DFT results

r2SCAN predicts that a-Zr-Co (45 at.% Co, balance Zr) (remark: a learned potential made the glass; this method failed its lab check) has a vibrational thermal conductivity κ_vib (300 K) of 0.67 W/(m·K).